First-principles data

Crystal  Symmetry  Case  Method  Result
Pb₂CdSe₃ (101̄0) surface  P3̄m1  10.9 Å film  HSE06 hybrid DFT  calculated min. direct gap 1.553 eV
SrZr4(AsO4)6  R-3  (0001) surface, ending in Zr over 3 O and 3 O, from the bulk band edges  r2SCAN meta-GGA  CBM depth below vacuum 2.82 eV